DFT results

Compound, Space group, Theory, Result
AgZn₂AlS₄, "I4̄2m, tetragonal", r2SCAN+rVV10, unit cell volume (16 atoms) 322.2 Å³; volume per atom 20.14 Å³
CaMgTl₂Br₆, "R3̄, rhombohedral", r2SCAN, "unit cell volume (hexagonal axes, Z = 3) 960.5 Å³"
Na₂HfSeS₂, "C2/m, monoclinic", r2SCAN, unit cell volume (24 atoms) 524.9 Å³; volume per atom 21.87 Å³
Cd₃Zn₄Se₇, "R3m, rhombohedral", PBEsol, "cell volume V (hexagonal axes, 42 atoms) 1039 Å³; volume per atom 24.73 Å³"